formula; space group; system; method; remark; result
Sc2CrAuC; P4/mmm; at 4 GPa; PBEsol+DMFT; -; "largest lasting moment of a d shell in the paramagnet 2.082 μB; largest instantaneous moment of a d shell 2.685 μB"
LiLa2FeO6; R-3; -; PBEsol+DMFT; not the ground state; "largest lasting moment of a d shell in the paramagnet 2.843 μB; largest instantaneous moment of a d shell 3.108 μB"
HfNb3Co8Cu4; Pm-3m; -; PBEsol+DMFT; -; "largest lasting moment of a d shell in the paramagnet 0.128 μB; largest instantaneous moment of a d shell 1.729 μB; mass enhancement of the quasiparticles 1.369"
NbZn2; I4/mmm; -; PBEsol+DMFT; -; "largest lasting moment of a d shell in the paramagnet 0.000 μB; largest instantaneous moment of a d shell 1.742 μB; mass enhancement of the quasiparticles 1.100"
CaNi2Sb2; I4/mmm; lattice parameters set to SrNi2Sb2 values; PBEsol+DMFT; -; "largest lasting moment of a d shell in the paramagnet 0.047 μB; largest instantaneous moment of a d shell 0.924 μB; mass enhancement of the quasiparticles 1.246"
SrNiSi; P4/nmm; (001) plane strained biaxially by +0.5%; PBEsol+DMFT; -; "largest lasting moment of a d shell in the paramagnet 0.058 μB; largest instantaneous moment of a d shell 0.976 μB; mass enhancement of the quasiparticles 1.108"
CrGeAl2; I4/mmm; at a pressure of 10 GPa; PBEsol+DMFT; -; "largest lasting moment of a d shell in the paramagnet 1.467 μB; largest instantaneous moment of a d shell 2.327 μB"
TaMnCo6; P4/mmm; lattice parameters set to TaMnRh6 values; PBEsol+DMFT; -; "largest lasting moment of a d shell in the paramagnet 3.826 μB; largest instantaneous moment of a d shell 3.936 μB"